Simulation summary

We ran PBE+D3(BJ) on WReSTe3 [P3m1] and found that its cell volume V is 130.6 Å³ and its number of atoms in the cell is 6.
When YCu4Al8 [I4/mmm] is calculated with DFT-r2SCAN, the cell volume V is 389.0 Å³ and the number of atoms in the cell is 26.
We ran MS-B86bl on SrMg2Zn2 [I4/mmm] and found that its cell volume V (Z = 2) is 247.3 Å³ and its volume per atom is 24.73 Å³.
When MgCN2 [I-42d] is calculated with N12, the cell volume V is 434.9 Å³ and the number of formula units Z is 8.
When B2 TmMg [Pm-3m] is calculated with DFT-r2SCAN, the cell volume V (2 atoms) is 52.64 Å³.
We ran DFT-HSE06 on SiSeS [P4/mbm] and found that its cell volume V (Z = 4) is 231.3 Å³.
We ran DFT-HSE06 on Ag4Cd2SiGeSe4Te4 [C2] and found that its cell volume V (32 atoms) is 935.3 Å³.
When Au2In2Sn [P-3m1] is calculated with DFT-PBEsol, the cell volume V is 116.2 Å³, the number of atoms in the cell is 5 and the volume per atom is 23.23 Å³.
We ran DFT-r2SCAN on SrRhPuO6 [P-31c] and found that its cell volume V is 263.5 Å³ and its number of formula units Z is 2.
We ran vdW-DF-cx on Mo2Ta2TiSe10 [P3m1] and found that its cell volume V (Z = 1) is 315.9 Å³ and its volume per atom is 21.06 Å³.
When Ba3SrCa4Sn4 [Pm] is calculated with DFT-r2SCAN, the cell volume V is 449.0 Å³, the number of formula units Z is 1 and the volume per atom is 37.42 Å³.
When Ni4HfSi3 [Cmm2] is calculated with DFT-PBEsol, the cell volume V is 203.7 Å³ and the number of atoms in the cell is 16.
We ran DFT-r2SCAN on ZrGa3 [I4/mmm] and found that its cell volume V is 137.6 Å³, its number of atoms in the cell is 8 and its volume per atom is 17.20 Å³.
When olivine-type Mg2SiS4 [Pnma] is calculated with DFT-r2SCAN, the cell volume V is 560.6 Å³ and the number of formula units Z is 4.
When Cs2AgF4 [I4/mmm] is calculated with PET-MAD-S 1.6 (machine-learned potential), the cell volume V (14 atoms) is 290.0 Å³.
When KNb2Fe4P4 [I4/mmm] is calculated with DFT-r2SCAN, the cell volume V (22 atoms) is 345.8 Å³ and the volume per atom is 15.72 Å³.
We ran DFT-r2SCAN on Al2PSb [R3m] and found that its cell volume V (hexagonal axes, 12 atoms) is 297.0 Å³.
We ran DFT-r2SCAN on LaGaTe2 [R-3m] and found that its cell volume V (hexagonal axes, 12 atoms) is 417.1 Å³.
When KLiS [P4/nmm] is calculated with SCAN, the cell volume V (6 atoms) is 128.4 Å³.
We ran DFT-PBEsol on Rh2ZnSi [P4/mmm] and found that its cell volume V is 51.43 Å³ and its number of formula units Z is 1.
We ran DFT-r2SCAN on AlReO4 [I41md] and found that its cell volume V is 238.6 Å³ and its number of atoms in the cell is 24.
We ran r2SCAN-L on BaCaSeS [P1] and found that its cell volume V is 349.1 Å³ and its number of atoms in the cell is 12.
When OsGe [P213] is calculated with MACE-MPA-0 (machine-learned potential), the cell volume V is 120.1 Å³ and the number of formula units Z is 4.
We ran DFT-PBE on Ga3PNSb [P3m1] and found that its cell volume V is 125.5 Å³, its number of atoms in the cell is 6 and its volume per atom is 20.91 Å³.